DFT results

LiBaPu2Br8 [P2/m] / r²SCAN+rVV10 / calculated band gap: 0.00 eV